With r2SCAN+rVV10, we obtain for the PbTiO3(100) [P4mm]/SrMg2Bi2(0001) [P-3m1] interface a work of separation of 1.36 J/m² and a smallest cross-interface atomic separation of 2.03 Å.
Calculations on Fm-3m ScSe(100) on P63/mcm Nb5N6(10-10) with r2SCAN+rVV10 yield a work of separation of 3.24 J/m², a smallest cross-interface atomic separation of 2.21 Å and a work function difference (ScSe minus Nb5N6) of 0.0590 eV.
With r2SCAN+rVV10, we obtain for bilayer AgC2S2O6F6 a work of separation of 0.16 J/m², an interlayer shear force constant per unit area of 10.0 GPa/nm and an interlayer gap measured between outermost atom centers of 2.236 Å.
Calculations on the Nd2O2S(0001) [P-3m1]/CuGaSe2(101) [I-42d] interface with r2SCAN+rVV10 yield a work of separation of 0.488 J/m² and a smallest cross-interface atomic separation of 1.93 Å.
Calculations on the Mo2C(101)/Zn(0001) interface with r2SCAN+rVV10 yield a work of separation of 2.58 J/m², a work of adhesion (capped at twice the metal surface energy) of 1.15 J/m², a wetting angle of 0 degrees and an interface spacing of 1.65 Å.
With r2SCAN+rVV10, we obtain for Fd-3m LaRh2(100) on I4/mcm AgAuF4(100) (remark: this method failed a lab check: work of separation) a work of separation of 2.76 J/m².
Calculations on P6/mmm SrAg5(0001) on R-3m B6P(0001) with r2SCAN+rVV10 (remark: this method failed a lab check: work of separation) yield a work of separation of 2.36 J/m².
Calculations on the ThGe(100) [Fm-3m]/TiN(100) [Fm-3m] interface with r2SCAN+rVV10 yield a work of separation of 1.67 J/m², a smallest cross-interface atomic separation of 2.58 Å and a work function difference (ThGe minus TiN) of 0.979 eV.
With r2SCAN+rVV10, we obtain for the Fe(110) [Im-3m]/Mg(10-10) [P63/mmc] interface, lattice match 4 a work of separation of 2.51 J/m², a smallest cross-interface atomic separation of 2.62 Å and a work function difference (Fe minus Mg) of 1.34 eV.
With r2SCAN+rVV10, we obtain for the SiGe(110) [F-43m]/Ca3VN3(001) [Cmcm] interface a work of separation of 1.87 J/m², a smallest cross-interface atomic separation of 1.80 Å and a dipole-induced potential shift at the interface of 2.20 eV.
Calculations on the YNbO4(010) [C2/c]/La2O3(0001) [P-3m1] interface with r2SCAN+rVV10 yield a work of separation of 1.18 J/m², a smallest cross-interface atomic separation of 2.24 Å and a dipole-induced potential shift at the interface of 0.67 eV.
With r2SCAN+rVV10, we obtain for the Na(110) [Im-3m]/Nb3Te(110) [Pm-3n] interface a work of separation of 1.17 J/m², a smallest cross-interface atomic separation of 3.02 Å and a work function difference (Na minus Nb3Te) of -0.753 eV.
With r2SCAN+rVV10, we obtain for the CuInSe2(110) [I-42d]/Ge(110) [Fd-3m] interface a work of separation of 1.60 J/m², a min. cross-interface atomic distance of 2.31 Å and a dipole-induced energy shift at the interface of 0.00 eV.
With r2SCAN+rVV10, we obtain for P3121 GeO2(10-10) on Pbca HfO2(011) a work of separation of 2.66 J/m², a smallest cross-interface atomic separation of 1.75 Å and a dipole-induced potential shift at the interface of 2.84 eV.
With r2SCAN+rVV10, we obtain for the TiO2(110) [P42/mnm]/SrAu2O4(112) [I41/a] interface a work of separation of 1.54 J/m², a smallest cross-interface atomic separation of 1.67 Å and a dipole-induced potential shift at the interface of -0.808 eV.
With r2SCAN+rVV10, we obtain for the RuAl(100) [Pm-3m]/Hf2Ge(211) [I4/mcm] interface a work of separation of 5.38 J/m², a smallest cross-interface atomic separation of 2.31 Å and a work function difference (RuAl minus Hf2Ge) of 0.181 eV.
Calculations on Pnma Ni2Si(100) on Pm-3m ErMg(110) with r2SCAN+rVV10 yield a work of separation of 3.76 J/m², a smallest cross-interface atomic separation of 2.47 Å and a work function difference (Ni2Si minus ErMg) of 0.71 eV.
Calculations on the SrAg5(0001) [P6/mmm]/CaMg2As2(0001) [P-3m1] interface with r2SCAN+rVV10 (remark: this method failed a lab check: work of separation) yield a work of separation of 1.07 J/m².
With r2SCAN+rVV10, we obtain for the TiSi(210) [Pnma]/PtSe2(0001) [P-3m1] interface, lattice match 2 a work of separation of 0.796 J/m², a smallest cross-interface atomic separation of 2.44 Å and a work function difference (TiSi minus PtSe2) of -0.461 eV.
Calculations on the BaCO3(101) [Pnma]/SrTiO3(100) [Pm-3m] interface with r2SCAN+rVV10 yield a work of separation of 0.95 J/m², a smallest cross-interface atomic separation of 2.10 Å and a dipole-induced potential shift at the interface of -1.31 eV.
Calculations on the GeTe(100) [Fm-3m]/Cu2CdGeSe4(001) [I-42m] interface with r2SCAN+rVV10 yield a work of separation of 0.551 J/m², a smallest cross-interface atomic separation of 2.83 Å and a dipole-induced potential shift at the interface of -0.281 eV.
With r2SCAN+rVV10, we obtain for the Ti2AlC(0001) [P63/mmc]/NaI(100) [Fm-3m] interface (remark: this method failed a lab check: work of separation) a work of separation of 0.827 J/m².
Calculations on the TaC(100) [Fm-3m]/BeO(10-10) [P63mc] interface, lattice match 2 with r2SCAN+rVV10 (remark: this method failed a lab check: work of separation) yield a work of separation of 0.774 J/m².
Calculations on a stack of two CuF(OH) monolayers with r2SCAN+rVV10 yield a work of separation of 0.961 J/m², an interlayer shear force constant per unit area of 21.9 GPa/nm and an interlayer gap measured between outermost atom centers of 1.01 Å.
Calculations on C2/m NbSb2(10-1) on Pnma TiSi(001), fit 2 with r2SCAN+rVV10 yield a work of separation of 1.60 J/m², a smallest cross-interface atomic separation of 2.65 Å and a work function difference (NbSb2 minus TiSi) of 0.811 eV.
With r2SCAN+rVV10, we obtain for the LaBi(100) [Fm-3m]/KLaTe2(10-14) [R-3m] interface (remark: this method failed a lab check: work of separation) a work of separation of 0.97 J/m².
With r2SCAN+rVV10, we obtain for the Pd7Se4(100) [P21212]/VIr3(100) [Pm-3m] interface a work of separation of 3.86 J/m², a smallest cross-interface atomic separation of 2.42 Å and a work function difference (Pd7Se4 minus VIr3) of -0.15 eV.
Calculations on the Ag(111) [Fm-3m]/YN(100) [Fm-3m] interface with r2SCAN+rVV10 (remark: this method failed a lab check: work of separation) yield a work of separation of 1.15 J/m².
With r2SCAN+rVV10, we obtain for P42/mnm TiO2(110) on P42/mnm GeO2(100), fit 3 a work of separation of 0.311 J/m², a smallest cross-interface atomic separation of 2.12 Å and a dipole-induced potential shift at the interface of -0.815 eV.
With r2SCAN+rVV10, we obtain for the SnSe(100) [Pnma]/CuAlTe2(110) [I-42d] interface a work of separation of 0.28 J/m², a smallest cross-interface atomic separation of 2.46 Å and a dipole-induced potential shift at the interface of -0.74 eV.
With r2SCAN+rVV10, we obtain for the Li(100) [Im-3m]/ZrW2(100) [Fd-3m] interface a work of separation of 2.49 J/m², a smallest cross-interface atomic separation of 2.71 Å and a work function difference (Li minus ZrW2) of -1.08 eV.
Calculations on the TiN(100) [Fm-3m]/YAlO3(001) [Pnma] interface with r2SCAN+rVV10 (remark: this method failed a lab check: work of separation) yield a work of separation of 1.45 J/m².